Calculated properties

crystal, symmetry, case, theory, remark, surface energy σ [J m-2]
Y4Al2O, I4/mmm, "(100) surface, 11.4 Å film", SOGGA, doubtful: it includes the strain energy of another functional's geometry, 1.24
Pt₃ZnB(101̄7) slab, "R3̄m, no. 166", -, r2SCAN, -, 1.55
FeCo₆Ga₃(010) slab, "P2₁/m, no. 11", -, r2SCAN, -, 1.92
CaCuGe2, Cmcm, (131) surface, r2SCAN, -, 0.77
TcAl4, Cm, (021) surface, r2SCAN, -, 1.52
Sc₄Pd₂NiZn(112̄0) slab, "R3̄m, no. 166", 4.6 Å film, HSE06, doubtful: it includes the strain energy of another functional's geometry, 1.22
Co₂Hf₃Ge₄(010) slab, "C2/m, no. 12", 7.9 Å film, r2SCAN, doubtful, 1.56
Sc₃Ga(101̄0) slab, "P6₃/mmc, no. 194", 10.7 Å film, r2SCAN+SOC, -, 1.42
FeCo₃(0001) slab, "P6̄m2, no. 187", -, r2SCAN, -, 2.18
Zr2SeS3, C2/m, "(40-1) surface, ending in Se over S, Zr and S", r2SCAN+rVV10, -, 0.31
Rb₄P₂Se₉(111̄) slab, "C2/c, no. 15", -, r2SCAN+rVV10, -, 0.27
TiZn, P4/mmm, "(101) surface, 13.5 Å film", PET-MAD-S 1.6 (machine-learned potential), -, 1.92
Al₂SiO₄F₂(110) slab, "Pnma, no. 62", "terminated by a half-occupied layer of O over Al, O, O, SiF₂, AlO, AlO, SiF₂, O, O, Al, 2 O and Al", r2SCAN, -, 1.31
TaWAu(100) slab, "P4/nmm, no. 129", 4.9 Å film, PBEsol, -, 2.84
Mn3Ir, Pm-3m, "(111) surface, 8.2 Å film", MACE-MPA-0 (machine-learned potential), -, 2.13
FeSi-type RuSi(211) slab, -, -, r2SCAN, may be polar, 2.51
1T-LiTiS2, P-3m1, "(10-10) surface, ending in S over LiTi", r2SCAN, -, 0.70
Y₃Ni₃Ga₈(201̄) slab, "Cm, no. 8", no spin, r2SCAN, -, 1.27
Ag₂CuAl₂(112̄0) slab, "R3m, no. 160", 4.3 Å film, HSE06, doubtful: it includes the strain energy of another functional's geometry, 1.05
Sb2Si2Te5, P-3m1, (0001) surface, r2SCAN+D4, -, 0.14
SrZnSn₂(131) slab, "Cmcm, no. 63", -, r2SCAN, -, 0.50
CaYAlO₄(001) slab, "I4mm, no. 107", -, r2SCAN, may be polar, 1.59
Fe₄CoSiB₂(110) slab, "I4/mcm, no. 140", -, r2SCAN, -, 2.26
Ta2WRe, Fm-3m, (211) surface, r2SCAN, -, 3.60
scheelite CaWO₄(001) slab, -, terminated by 2 O over CaW, r2SCAN, -, 0.59
V48Ga15BC16, Fmm2, (001) surface, r2SCAN, -, 2.56
Pb₃MoO₆(110) slab, "Cmc2₁, no. 36", -, r2SCAN, -, 0.13
Ba3Ag4Au2, C2/m, "(010) surface, ending in Ba3Ag4Au2 over Ba3Ag4Au2", r2SCAN, -, 0.68
Ba₂SrWO₆(0001) slab, "R3̄, no. 148", terminated by a half-occupied layer of Sr over Ba, r2SCAN, -, 1.02
Be₂GaAl₅Si₂N₁₀(102) slab, "P2₁, no. 4", -, r2SCAN, -, 2.06
W2ReC3, P63/mmc, (10-12) surface, r2SCAN, -, 3.67
RuIr3, I4/mmm, (213) surface, r2SCAN, -, 3.02